DFT results

| crystal | system | theory | remark | result |
|---|---|---|---|---|
| zinc blende GaAs | interstitial Fe (Fe$_\text{i}$) diffusion, singly positive, unpaired electrons: 3 | DFT-HSE06 | The search reached its limit of time before it had tried every likely hop, so a lower path is likelier than usual | migration energy (E$_m$) for three-dimensional transport 0.47 eV |
| Y3Al5O12 | N migration by the vacancy mechanism, garnet, on O's site, paired with a vacancy of O, charge +1 | RPA+ on HSE06's orbitals | this method missed its lab check | migration energy barrier for 3D percolation 1.55 eV |